Computed values

Q: What does r²SCAN give for Na3RhCl6 (P-31c)?
A: The electron effective mass m* is 5.00 mₑ.

Q: What does r²SCAN give for CaCu3Ga2Ru2O12 (Pn-3)?
A: The electron effective mass m* is 1.90 mₑ.

Q: What does r2SCAN+rVV10 give for Cd3AsIBr2 (Pm)?
A: The electron effective mass m* is 0.18 mₑ.

Q: What does r²SCAN give for Ba6Y2Ti4O17 (P63/mmc)?
A: The electron effective mass m* is 4.00 mₑ.

Task: estimate the r2SCAN+rVV10 result for C8H20N22O6 (P-1).
Answer: electron effective mass m* 20.00 mₑ

Q: What does DFT-LDA give for N2O (Pnma) (at 2 gigapascals) (remark: doubtful)?
A: The electron effective mass m* is 4.63 mₑ.

Task: estimate the r²SCAN result for TiCoBi (F-43m).
Answer: electron effective mass m* 1.95 mₑ

Task: estimate the r2SCAN+rVV10 result for NaCeSe2 (R-3m).
Answer: electron effective mass m* 7.70 mₑ